## Hf3Ir2Zn in Cmmm
DFT-r2SCAN results
resistivity times mean free path along worst axis: 18.3 ×10⁻¹⁶ Ω m²

## BaO₄Pu in Pbcm, #57
r2SCAN+U results
other spins edge below the valence band top: 0.73 eV
other spins edge above the conduction band bottom: 0.83 eV

## Ti6RuSi2 in P-62m
DFT-r2SCAN results
shear modulus: 72.4 GPa
Young's modulus: 186 GPa
Poisson ratio: 0.29
density: 5.23 g/cm³
hydrostatic bulk modulus: 144 GPa
universal anisotropy index: 0.16

## Al₂₆.₈Si₁₁O₆₂.₂ glass
r2SCAN+rVV10 results
remark: a learned potential made the glass
density: 2.915 g/cm³
Young's modulus: 122.381 GPa
mean coordination of the cations: 4.439
mean bond length: 1.767 Å
formation energy: -3.111 eV/atom